Simulation summary

r2SCAN+rVV10 run on Cs₂Rb₂HgP₂ in #166 finished: unit cell volume (hexagonal axes, 21 atoms) = 869.4 Å³
r2SCAN run on AuI in Cmcm finished: volume of the unit cell (Z = 4) = 231.4 Å³
PBEsol run on ScNbN in #123 finished: unit cell volume (9 atoms) = 122.5 Å³
r2SCAN run on MgTi₃N₄ in #166 finished: conventional cell volume (hexagonal axes) = 232.1 Å³, number of formula units Z = 3, volume per atom = 9.670 Å³
r2SCAN run on InAl₄As₂P₃ in #160 finished: unit cell volume (hexagonal axes) = 673.8 Å³, number of atoms in the cell = 30, volume per atom = 22.46 Å³
mBEEF run on TiMn₂Si in #225 (remark: doubtful) finished: unit cell volume = 187.4 Å³, number of atoms in the cell = 16
PBEsol run on CdHgO2 in P63/mmc finished: cell volume V = 129.9 Å³, number of formula units Z = 2, volume per atom = 16.24 Å³
BEEF-vdW run on LaCd₂ in #191 finished: unit cell volume = 83.45 Å³, number of formula units Z = 1
r2SCAN run on Mg5Ag in R32 finished: unit cell volume (hexagonal axes) = 372.2 Å³, number of formula units Z = 3
PET-OMAD-S (machine-learned potential) run on AuAgZn₆ in #166 finished: unit-cell volume (hexagonal axes, 24 atoms) = 350.3 Å³
SevenNet-0 (machine-learned potential) run on Ca₂PbH₆ in #164 finished: conventional cell volume = 120.2 Å³, number of formula units Z = 1, volume per atom = 13.36 Å³
r2SCAN+D3(BJ) run on Au₂BrI in #101 finished: volume of the conventional unit cell = 239.1 Å³, number of formula units Z = 2, volume per atom = 29.88 Å³
PET-OMat-S (machine-learned potential) run on hexagonal zinc telluride in #186 finished: unit cell volume (Z = 2) = 118.3 Å³
PBEsol run on wurtzite boron monophosphide finished: unit cell volume = 46.20 Å³, number of formula units Z = 2
PBEsol run on RuCo₅ in #38 finished: volume of the unit cell = 129.8 Å³, number of formula units Z = 2
r2SCAN+rVV10 run on Cs₅AuBi₂ in #166 finished: volume of the unit cell (hexagonal axes) = 1104 Å³, number of formula units Z = 3
PBEsol run on NaSi₅Ge in #36 finished: unit cell volume = 540.7 Å³, number of formula units Z = 4
vdW-DF3-opt1 run on K₄Si₂AsP₃ in #8 finished: unit cell volume = 535.7 Å³, number of formula units Z = 2
r2SCAN+rVV10 run on Te₂SO₇ in #31 finished: unit cell volume (20 atoms) = 284.8 Å³
HSE06 run on RbKPb₂Sb₂ in #156 finished: cell volume V = 238.7 Å³, number of atoms in the cell = 6
LDA run on ω-Zr in P6/mmm finished: unit cell volume = 64.78 Å³, number of atoms in the cell = 3
r2SCAN+D3(BJ) run on OF2 in P42/mnm (remark: doubtful) finished: unit cell volume = 77.72 Å³, number of formula units Z = 2, volume per atom = 12.95 Å³
SOGGA11 run on Ti₃Ir₂NiGa₂Al in #38 finished: cell volume (18 atoms) = 274.6 Å³
rigid-ion Morse (force field) run on ZnSiO₃ (zinc metasilicate) in #30 finished: volume of the unit cell = 177.3 Å³, number of formula units Z = 4
PBEsol run on Ba₂Pb₂Sb₂O in #139 finished: cell volume (14 atoms) = 434.4 Å³
PBEsol run on BeCdZn2S4 in R3m finished: volume of the conventional unit cell (hexagonal axes) = 460.5 Å³, number of formula units Z = 3, volume per atom = 19.19 Å³
PET-MAD-S 1.6 (machine-learned potential) run on SrMgOS in #160 finished: unit cell volume (hexagonal axes) = 212.3 Å³, number of atoms in the cell = 12
vdW-DF2 run on Zr₆CuGaGe in #174 finished: unit cell volume (Z = 1) = 192.6 Å³
PBEsol run on YZrSn in P4/nmm finished: conventional cell volume = 151.8 Å³, number of formula units Z = 2
HSE06 run on BeAg₂GeSe₄ in #82 finished: unit cell volume (Z = 2) = 369.8 Å³
r2SCAN run on YPdPt₄Al₂ in #139 finished: volume of the unit cell (Z = 2) = 252.3 Å³
PBEsol run on Bi₄As₂Se₃O in #8 finished: unit cell volume (20 atoms) = 515.3 Å³, volume per atom = 25.77 Å³